ordered LaAu<sub>2</sub>Ge<sub>0.5</sub>Si<sub>1.5</sub> (space group P-4m2) / DFT (r2SCAN) / states at Fermi level with spin-orbit coupling 0.30 per eV per atom
Au<sub>2</sub>CuSn (space group R3m) / DFT (r2SCAN) / states at Fermi level with spin-orbit coupling 0.32 per eV per atom